{"formula": "C₁₃H₆Br₂ClN₂O₃Re", "sg": "P1̄, triclinic", "xc": "r²SCAN+rVV10", "mean Bader basin volume (Cl) [Å³]": 32.1}
{"formula": "VZn₁₃", "sg": "C2/m, monoclinic", "xc": "r²SCAN", "mean Bader basin volume (V) [Å³]": 11.0, "mean Bader basin volume (Zn) [Å³]": 15.0}
{"formula": "Se₅TeY₄", "sg": "C2/m, monoclinic", "xc": "r²SCAN+rVV10", "mean Bader basin volume (Y) [Å³]": 15.7, "mean Bader basin volume (Te) [Å³]": 38.3, "mean Bader basin volume (Se) [Å³]": 39.3}
{"formula": "mazorite (Ba₃O₈P₂)", "xc": "r²SCAN", "mean Bader basin volume (Ba) [Å³]": 22.6, "mean Bader basin volume (P) [Å³]": 2.8, "mean Bader basin volume (O) [Å³]": 14.8}
{"formula": "AgZn₃", "sg": "Pmm2, orthorhombic", "xc": "r²SCAN", "mean Bader basin volume (Ag) [Å³]": 17.5, "mean Bader basin volume (Zn) [Å³]": 14.0}
{"formula": "Zr2Ag3In3", "sg": "Pmmm", "xc": "r²SCAN", "mean Bader basin volume (Zr) [Å³]": 16.3, "mean Bader basin volume (Ag) [Å³]": 21.0, "mean Bader basin volume (In) [Å³]": 22.5}
{"formula": "PtYb₂", "sg": "Pnma, orthorhombic", "xc": "r²SCAN", "mean Bader basin volume (Yb) [Å³]": 18.5, "mean Bader basin volume (Pt) [Å³]": 36.1}
{"formula": "Ba₂Ga₃Pt₄Sb", "sg": "P4̄m2, tetragonal", "xc": "r²SCAN", "mean Bader basin volume (Ba) [Å³]": 24.0, "mean Bader basin volume (Pt) [Å³]": 25.5, "mean Bader basin volume (Ga) [Å³]": 15.3, "mean Bader basin volume (Sb) [Å³]": 21.8}
{"formula": "TiIrBi", "sg": "F-43m", "xc": "r²SCAN", "mean Bader basin volume (Ti) [Å³]": 11.4, "mean Bader basin volume (Ir) [Å³]": 25.6, "mean Bader basin volume (Bi) [Å³]": 24.6}
{"formula": "InNi₂O₆Sb", "sg": "R3, rhombohedral", "xc": "r²SCAN+U", "mean Bader basin volume (Ni) [Å³]": 9.0, "mean Bader basin volume (In) [Å³]": 11.6, "mean Bader basin volume (Sb) [Å³]": 9.3, "mean Bader basin volume (O) [Å³]": 12.0}
{"formula": "Ag₅F₈Sc", "sg": "I4̄, tetragonal", "xc": "r²SCAN", "mean Bader basin volume (Ag) [Å³]": 16.5, "mean Bader basin volume (Sc) [Å³]": 8.0, "mean Bader basin volume (F) [Å³]": 11.2}
{"formula": "AgLa₂Ru", "sg": "Amm2, orthorhombic", "xc": "r²SCAN", "mean Bader basin volume (La) [Å³]": 24.5, "mean Bader basin volume (Ru) [Å³]": 27.5, "mean Bader basin volume (Ag) [Å³]": 28.9}
{"formula": "AgCdLa", "sg": "P6̄m2, hexagonal", "xc": "r²SCAN", "mean Bader basin volume (La) [Å³]": 24.3, "mean Bader basin volume (Ag) [Å³]": 26.1, "mean Bader basin volume (Cd) [Å³]": 26.1}
{"formula": "BaHgGeSe4", "sg": "Ama2", "xc": "r²SCAN+rVV10", "mean Bader basin volume (Ba) [Å³]": 27.8, "mean Bader basin volume (Hg) [Å³]": 26.0, "mean Bader basin volume (Ge) [Å³]": 15.2, "mean Bader basin volume (Se) [Å³]": 34.3}
{"formula": "SrMg4Si2", "sg": "P42/mnm", "xc": "r²SCAN", "mean Bader basin volume (Sr) [Å³]": 20.5, "mean Bader basin volume (Mg) [Å³]": 9.2, "mean Bader basin volume (Si) [Å³]": 47.6}
{"formula": "AlCrSbO6", "sg": "P42nm", "xc": "r²SCAN+U", "mean Bader basin volume (Al) [Å³]": 3.2, "mean Bader basin volume (Cr) [Å³]": 6.8, "mean Bader basin volume (Sb) [Å³]": 8.8, "mean Bader basin volume (O) [Å³]": 11.8}
{"formula": "AgIn₂Mg₄Sr", "sg": "R3̄m, rhombohedral", "xc": "r²SCAN", "mean Bader basin volume (Sr) [Å³]": 22.2, "mean Bader basin volume (Mg) [Å³]": 9.8, "mean Bader basin volume (Ag) [Å³]": 38.0, "mean Bader basin volume (In) [Å³]": 49.0}
{"formula": "B₄W", "sg": "P6₃/mmc, hexagonal", "xc": "r²SCAN", "mean Bader basin volume (W) [Å³]": 12.6, "mean Bader basin volume (B) [Å³]": 7.2}
{"formula": "Br₆Cd₂NaTl", "sg": "C2/c, monoclinic", "xc": "r²SCAN+rVV10", "mean Bader basin volume (Na) [Å³]": 9.7, "mean Bader basin volume (Tl) [Å³]": 32.4, "mean Bader basin volume (Cd) [Å³]": 21.5, "mean Bader basin volume (Br) [Å³]": 42.3}
{"formula": "Ga₂LaMgPd₂", "sg": "P3̄m1, trigonal", "xc": "r²SCAN", "mean Bader basin volume (La) [Å³]": 24.1, "mean Bader basin volume (Mg) [Å³]": 5.7, "mean Bader basin volume (Pd) [Å³]": 24.3, "mean Bader basin volume (Ga) [Å³]": 20.1}
{"formula": "AuSbTl", "sg": "Pna2₁, orthorhombic", "xc": "r²SCAN+rVV10", "mean Bader basin volume (Au) [Å³]": 25.2, "mean Bader basin volume (Tl) [Å³]": 26.7, "mean Bader basin volume (Sb) [Å³]": 26.7}
{"formula": "GdCoIn5", "sg": "P4/mmm", "xc": "r²SCAN", "mean Bader basin volume (Gd) [Å³]": 18.9, "mean Bader basin volume (Co) [Å³]": 15.8, "mean Bader basin volume (In) [Å³]": 24.1}
{"formula": "Hf₃Ni₁₂Ta", "sg": "P4/mmm, tetragonal", "xc": "r²SCAN", "mean Bader basin volume (Hf) [Å³]": 11.9, "mean Bader basin volume (Ta) [Å³]": 12.6, "mean Bader basin volume (Ni) [Å³]": 12.7}
{"formula": "CeCoCsS₃", "sg": "Cmcm, orthorhombic", "xc": "r²SCAN+rVV10", "mean Bader basin volume (Cs) [Å³]": 36.8, "mean Bader basin volume (Ce) [Å³]": 18.9, "mean Bader basin volume (Co) [Å³]": 13.4, "mean Bader basin volume (S) [Å³]": 31.3}